bismuth ferrite (BiFeO₃) [C2/c] | r2SCAN+U | energy above hull: 14 meV/atom | density: 8.36 g/cm³ | formation energy with spin-orbit coupling: -1.432 eV/atom; vs measured: BiFeO3 (perovskite, R3c): density = 8.331 g/cm³ (from unit-cell volume)
ZnSO4·7H2O [P212121] | HSE06+D3 | calculated least direct gap: 6.92 eV
scandium(III) sulfide (Sc₂S₃) [C2/m], hole carriers | HSE06 + spin-orbit coupling | Seebeck coefficient at 300 K (doping 1e+18 per cm³): 488 μV/K | Seebeck coefficient at 300 K (doping 1e+19 per cm³): 296 μV/K | Seebeck coefficient at 300 K (doping 1e+20 per cm³): 134 μV/K | Seebeck coefficient at 300 K (doping 1e+21 per cm³): 48 μV/K
fergusonite lutetium niobate, Lu(Nb) defect | DFT-HSE06 (remark: further charges may be stable) | transition level above valence band (0/-1): 0.71 eV | transition level below conduction band (0/-1): 4.52 eV | transition level above valence band (-1/-2): 1.21 eV | transition level below conduction band (-1/-2): 4.01 eV
Pt₂Nb₃O₇ (platinum niobium oxide) [Pmma] | DFT-r2SCAN | formation energy: -2.28 eV per atom
ordered Ga₀.₅Al₀.₅P [P2₁/m] | DFT-r2SCAN | lowest optical phonon at the zone centre (negative if imaginary): 75.33 cm⁻¹ | mean lattice thermal conductivity at 300 K: 39.22 W/(m K) | mean lattice thermal conductivity at 300 K with a single isotope of each element: 40.30 W/(m K)
YSi2, (110) film, about 8 Å thick, with Lu for the outermost Y | DFT-r2SCAN | work function: 3.95 eV
Fe₂PtB₂ (iron platinum boride) [P4/mbm], cell parameters taken from Fe₂NiB₂ | DFT-r2SCAN (remark: doubtful) | orbital moment of the most magnetic element: 0.032 μB
Cd₂RhO₄ (cadmium rhodium oxide) [Pbam] | DFT-r2SCAN | calculated band gap: 0.00 eV
Cs₂BeO₂ (cesium beryllium oxide) [P2₁/c] | DFT-HSE06 | calculated least direct gap: 4.18 eV | calculated band gap with spin-orbit coupling: 4.12 eV
CaRh2Zn2 [P4/mbm] | DFT-r2SCAN | formation energy: -0.42 eV per atom
Ba₄MgSn₃O₁₂ (barium magnesium tin oxide) [Im-3m] | DFT-HSE06 | calculated band gap: 0.00 eV